Calculated properties

Q: What does r²SCAN give for tetragonal Ba3Co4Ga4 [I-42m]?
A: The Ga quadrupolar coupling constant CQ (absolute value) is 41.9 MHz and the highest pure quadrupole resonance frequency of gallium is 21.0 MHz.

Q: What does r2SCAN+rVV10 give for tetragonal Cs2CaMgAs2 [P-4m2]?
A: The Ca quadrupolar coupling constant CQ (absolute value) is 1.60 MHz, the highest pure quadrupole resonance frequency of calcium is 0.344 MHz, the electric field gradient Vzz at Mg is 1.01 ×10²¹ V/m², the η of the EFG at Mg is 0.00, the Mg quadrupolar coupling constant CQ (absolute value) is 4.87 MHz and the highest pure quadrupole resonance frequency of magnesium is 1.46 MHz.

Task: estimate the r²SCAN result for tetragonal Ca2Pd4ZnGe3 [P-4m2].
Answer: Zn quadrupolar coupling constant CQ (absolute value) 5.48 MHz and highest pure quadrupole resonance frequency of zinc 1.64 MHz

Q: What does r2SCAN+rVV10 give for trigonal KLiRuBr6 [P312]?
A: The Li quadrupolar coupling constant CQ (absolute value) is 0.019 MHz, the highest pure quadrupole resonance frequency of lithium is 0.010 MHz, the electric field gradient Vzz at Ru is 19.9 ×10²¹ V/m², the η of the EFG at Ru is 0.11, the Ru quadrupolar coupling constant CQ (absolute value) is 221 MHz and the highest pure quadrupole resonance frequency of ruthenium is 66.2 MHz.

Q: What does r²SCAN give for CoZn [P4/nmm]?
A: The Zn quadrupolar coupling constant CQ (absolute value) is 0.869 MHz and the highest pure quadrupole resonance frequency of zinc is 0.261 MHz.

Q: What does r²SCAN give for tetragonal CaLaMg2 [P4/mmm]?
A: The La quadrupolar coupling constant CQ (absolute value) is 4.73 MHz, the highest pure quadrupole resonance frequency of lanthanum is 1.01 MHz, the electric field gradient Vzz at Mg is 0.12 ×10²¹ V/m², the η of the EFG at Mg is 0.74, the Mg quadrupolar coupling constant CQ (absolute value) is 0.559 MHz and the highest pure quadrupole resonance frequency of magnesium is 0.154 MHz.

Task: estimate the r²SCAN result for tetragonal Ta2CrPt9 [P4/mmm].
Answer: Cr quadrupolar coupling constant CQ (absolute value) 8.93 MHz and highest pure quadrupole resonance frequency of chromium 4.47 MHz

Q: What does r²SCAN give for LaNi2P4 [I4/mmm]?
A: The Ni quadrupolar coupling constant CQ (absolute value) is 6.39 MHz, the highest pure quadrupole resonance frequency of nickel is 3.19 MHz, the electric field gradient Vzz at P is 7.79 ×10²¹ V/m² and the η of the EFG at P is 0.61.